Fe2NiPt3 (P4/mmm, No. 123) / r²SCAN / electronic density of states at the Fermi level N(E_F): 0.93 per eV per atom
Sn3Se (Pmm2, No. 25) / r²SCAN+rVV10 / electronic density of states at the Fermi level N(E_F): 0.35 per eV per atom
Sc2V4Ge3C3 (C2/c, No. 15) / r²SCAN / electronic density of states at the Fermi level N(E_F): 0.58 per eV per atom
Th2PuSe3 (P-3m1, No. 164) / r²SCAN+rVV10 / electronic density of states at the Fermi level N(E_F): 0.71 per eV per atom
AuAs2 (Pa-3, No. 205) / r²SCAN / electronic density of states at the Fermi level N(E_F): 0.45 per eV per atom
Cu2AgZn2 (P4/mbm, No. 127) / r²SCAN / electronic density of states at the Fermi level N(E_F): 0.24 per eV per atom
CuAuTe2 (I-42d, No. 122) / r²SCAN+rVV10 / electronic density of states at the Fermi level N(E_F): 0.67 per eV per atom
SrAg6Al2 (P4/mmm, No. 123) / r²SCAN / electronic density of states at the Fermi level N(E_F): 0.38 per eV per atom
Zr3Zn3Al2 (Cmcm, No. 63) / r²SCAN / electronic density of states at the Fermi level N(E_F): 0.60 per eV per atom
PdPtZn6 (Fmmm) / r²SCAN / electronic density of states at the Fermi level N(E_F): 0.28 per eV per atom
LaMg6Ag2 (P4/mmm, No. 123) / r²SCAN / electronic density of states at the Fermi level N(E_F): 0.52 per eV per atom
Hf6CN5 (C2/m, No. 12) / r²SCAN / electronic density of states at the Fermi level N(E_F): 0.25 per eV per atom
YRuB4 (Pbam) / r²SCAN / electronic density of states at the Fermi level N(E_F): 0.13 per eV per atom
Sr8CuGa2 (C2/m, No. 12) / r²SCAN / electronic density of states at the Fermi level N(E_F): 0.57 per eV per atom
Ti3Fe2Pd2As4 (Pm, No. 6) / r²SCAN / electronic density of states at the Fermi level N(E_F): 0.23 per eV per atom
CrNi2Ir (Pmm2, No. 25) / r²SCAN / electronic density of states at the Fermi level N(E_F): 0.91 per eV per atom